[EAM (force field)] orthorhombic Ni₃Pt₃Al₂ (Fmmm) (remark: doubtful: it relaxed to a cell whose proportions differ from the given one's by over 8%): volume of the conventional unit cell (32 atoms) = 429.2 Å³
[r²SCAN+rVV10] orthorhombic Cu₂Si (Cmcm): unit cell volume = 141.5 Å³, number of formula units Z = 4
[DFT-r2SCAN] monoclinic Sc₇O₂N₅ (C2/m): volume of the conventional unit cell (28 atoms) = 314.4 Å³
[r²SCAN+D4] trigonal CdGa₂Ge₂Te₂Cl₂ (P3̄m1): unit cell volume (Z = 1) = 243.9 Å³, volume per atom = 27.10 Å³
[DFT-r2SCAN] cubic LaPd₄Sn₁₂ (Im3̄): volume of the conventional unit cell = 843.2 Å³, number of atoms in the cell = 34, volume per atom = 24.80 Å³
[WC] trigonal Na₂PO₈I (P3): volume of the unit cell = 334.6 Å³, number of atoms in the cell = 12
[DFT-r2SCAN] monoclinic ScTi₃N₄ (C2/m): cell volume V (Z = 2) = 158.1 Å³
[SevenNet-0 (machine-learned potential)] orthorhombic Ag₃NiCu₂Sn₂ (Amm2): volume of the conventional unit cell (16 atoms) = 267.5 Å³
[DFT-r2SCAN] Sc2MgGa (P4/mmm): unit cell volume = 81.64 Å³, number of atoms in the cell = 4
[mBEEF] YAu2Tl (Fm-3m): cell volume V (Z = 4) = 343.8 Å³, volume per atom = 21.49 Å³
[HSE06+D3] BaZn2As2 (Pnma): unit cell volume = 441.2 Å³, number of atoms in the cell = 20
[DFT-PBEsol] monoclinic SnGe₃S₂Se₂ (Cm): cell volume V = 344.8 Å³, number of formula units Z = 2
[DFT-r2SCAN] hexagonal CeRh₆Si₄ (P6̄m2): unit cell volume = 159.7 Å³, number of formula units Z = 1
[DFT-r2SCAN] RuCuAl (P4/nmm): volume of the conventional unit cell (6 atoms) = 76.78 Å³
[rev-vdW-DF2] monoclinic MoSn₂S₅Se (Cm): unit-cell volume (18 atoms) = 401.9 Å³, volume per atom = 22.33 Å³
[DFT-PBEsol] tetragonal Cs₂SbOCl₅ (I4mm): unit cell volume (18 atoms) = 529.4 Å³, volume per atom = 29.41 Å³
[DFT-PBEsol] monoclinic TaNbN₂ (C2): volume of the unit cell = 255.7 Å³, number of formula units Z = 6
[DFT-PBEsol] cubic Ca₄ClF₇ (P4̄3m): cell volume V (12 atoms) = 177.0 Å³, volume per atom = 14.75 Å³
[DFT-PBEsol] hexagonal W₂AlN₃ (P6̄m2): cell volume V (Z = 1) = 58.69 Å³
[EAM (force field)] trigonal Ag₄Cu₅Al₃ (P3m1): unit cell volume = 181.4 Å³, number of atoms in the cell = 12
[DFT-r2SCAN] triclinic Hf₆O₁₁F₂ (P1̄): unit cell volume = 440.0 Å³, number of atoms in the cell = 38
[PET-MAD-S 1.6 (machine-learned potential)] InScO3 (P63/mmc): cell volume V = 127.7 Å³, number of atoms in the cell = 10
[DFT (LDA)] Al2PSb (Pmc21): volume of the conventional unit cell (8 atoms) = 193.7 Å³
[vdW-DF3-opt2] monoclinic CsRbIn₂As₂O (Cm): volume of the conventional unit cell (Z = 2) = 398.6 Å³
[DFT-r2SCAN] trigonal TiV₅ (P3̄m1): unit cell volume = 83.34 Å³, number of atoms in the cell = 6
[SevenNet-l3i5 (machine-learned potential)] trigonal RbCsGeF₆ (P3m1): volume of the conventional unit cell = 170.1 Å³, number of formula units Z = 1, volume per atom = 18.90 Å³
[DFT-r2SCAN] monoclinic Y₂Ti₄In₃C₃ (C2/c): unit cell volume (Z = 4) = 809.8 Å³
[r²SCAN+rVV10] rhombohedral BiScSeTe₂ (R3̄m): cell volume V (hexagonal axes) = 916.6 Å³, number of atoms in the cell = 30, volume per atom = 30.55 Å³
[DFT-r2SCAN] orthorhombic CaAuGaO₄ (P2₁2₁2₁): unit cell volume = 372.7 Å³, number of atoms in the cell = 28
[r²SCAN+D3(BJ)] monoclinic Ge₄SSe₇ (Pm): cell volume V (12 atoms) = 269.6 Å³
[r²SCAN+U] monoclinic Co₃TeO₆ (C2/c): unit cell volume (120 atoms) = 1357 Å³
[rev-vdW-DF2] Nb3VO10 (Pm): unit cell volume = 174.8 Å³, number of formula units Z = 1, volume per atom = 12.48 Å³